DFT results

Sc2WC3 (space group Pbam) was studied in r²SCAN, where its ratio of absorption cross-section to particle volume for a small sphere suspended in water at wavelengths of 400 to 700 nm equals 16 μm²/μm³ and its ratio of absorption cross-section to particle volume for a small sphere suspended in water at wavelengths of 700 to 1350 nm equals 6.7 μm²/μm³.
Within r²SCAN, HfZr3N (space group Cm, No. 8) is found to have a ratio of absorption cross-section to particle volume for a small sphere suspended in water at wavelengths of 400 to 700 nm of 15 μm²/μm³ and a ratio of absorption cross-section to particle volume for a small sphere suspended in water at wavelengths of 700 to 1350 nm of 4.5 μm²/μm³.
MgTi2In3 (space group P4/mmm, No. 123) was studied in r²SCAN, where its ratio of absorption cross-section to particle volume for a small sphere suspended in water at wavelengths of 400 to 700 nm equals 11 μm²/μm³ and its ratio of absorption cross-section to particle volume for a small sphere suspended in water at wavelengths of 700 to 1350 nm equals 4.9 μm²/μm³.
Ti4ZnAlO2 (space group P-6m2, No. 187) was studied in r²SCAN, where its ratio of absorption cross-section to particle volume for a small sphere suspended in water at wavelengths of 400 to 700 nm equals 18 μm²/μm³ and its ratio of absorption cross-section to particle volume for a small sphere suspended in water at wavelengths of 700 to 1350 nm equals 4.6 μm²/μm³.
Sr2Pd3Zn (space group P63/mmc) was studied in r²SCAN, where its ratio of absorption cross-section to particle volume for a small sphere suspended in water at wavelengths of 400 to 700 nm equals 20 μm²/μm³ and its ratio of absorption cross-section to particle volume for a small sphere suspended in water at wavelengths of 700 to 1350 nm equals 6.7 μm²/μm³.
HfZr3Al8 (space group P3m1) was studied in r²SCAN, where its ratio of absorption cross-section to particle volume for a small sphere suspended in water at wavelengths of 400 to 700 nm equals 11 μm²/μm³ and its ratio of absorption cross-section to particle volume for a small sphere suspended in water at wavelengths of 700 to 1350 nm equals 3.9 μm²/μm³.
Within r²SCAN, TaCoRu (space group P63/mmc, No. 194) is found to have a ratio of absorption cross-section to particle volume for a small sphere suspended in water at wavelengths of 400 to 700 nm of 8.2 μm²/μm³ and a ratio of absorption cross-section to particle volume for a small sphere suspended in water at wavelengths of 700 to 1350 nm of 3.6 μm²/μm³.
YAu4Sn (space group P6/mmm, No. 191) was studied in r²SCAN, where its ratio of absorption cross-section to particle volume for a small sphere suspended in water at wavelengths of 400 to 700 nm equals 22 μm²/μm³ and its ratio of absorption cross-section to particle volume for a small sphere suspended in water at wavelengths of 700 to 1350 nm equals 3.1 μm²/μm³.
Within r²SCAN, PtAgZn2 (space group P4/mmm, No. 123) is found to have a ratio of absorption cross-section to particle volume for a small sphere suspended in water at wavelengths of 400 to 700 nm of 22 μm²/μm³ and a ratio of absorption cross-section to particle volume for a small sphere suspended in water at wavelengths of 700 to 1350 nm of 4.3 μm²/μm³.
Within r²SCAN+U, AgCu3Mn4O12 (space group Im-3, No. 204) is found to have a ratio of absorption cross-section to particle volume for a small sphere suspended in water at wavelengths of 400 to 700 nm of 9.4 μm²/μm³ and a ratio of absorption cross-section to particle volume for a small sphere suspended in water at wavelengths of 700 to 1350 nm of 3.9 μm²/μm³.
Within r²SCAN, platinum silicide (space group P4/nmm, No. 129) is found to have a ratio of absorption cross-section to particle volume for a small sphere suspended in water at wavelengths of 400 to 700 nm of 10 μm²/μm³ and a ratio of absorption cross-section to particle volume for a small sphere suspended in water at wavelengths of 700 to 1350 nm of 5.8 μm²/μm³.
Hf3AgN (space group Cmcm, No. 63) was studied in r²SCAN, where its ratio of absorption cross-section to particle volume for a small sphere suspended in water at wavelengths of 400 to 700 nm equals 18 μm²/μm³ and its ratio of absorption cross-section to particle volume for a small sphere suspended in water at wavelengths of 700 to 1350 nm equals 5.8 μm²/μm³.
Within r²SCAN, Pt9Ga2Sn (space group P4/mmm, No. 123) is found to have a ratio of absorption cross-section to particle volume for a small sphere suspended in water at wavelengths of 400 to 700 nm of 9.3 μm²/μm³ and a ratio of absorption cross-section to particle volume for a small sphere suspended in water at wavelengths of 700 to 1350 nm of 2.2 μm²/μm³.
Within r²SCAN+rVV10, La4Bi2SbN2 (space group C2/m, No. 12) is found to have a ratio of absorption cross-section to particle volume for a small sphere suspended in water at wavelengths of 400 to 700 nm of 13 μm²/μm³ and a ratio of absorption cross-section to particle volume for a small sphere suspended in water at wavelengths of 700 to 1350 nm of 6.4 μm²/μm³.
Sr3MgPt3 (space group Cmcm, No. 63) was studied in r²SCAN, where its ratio of absorption cross-section to particle volume for a small sphere suspended in water at wavelengths of 400 to 700 nm equals 25 μm²/μm³ and its ratio of absorption cross-section to particle volume for a small sphere suspended in water at wavelengths of 700 to 1350 nm equals 8.7 μm²/μm³.
La6RhSe5 (space group C2/m) was studied in r²SCAN+rVV10, where its ratio of absorption cross-section to particle volume for a small sphere suspended in water at wavelengths of 400 to 700 nm equals 17 μm²/μm³ and its ratio of absorption cross-section to particle volume for a small sphere suspended in water at wavelengths of 700 to 1350 nm equals 15 μm²/μm³.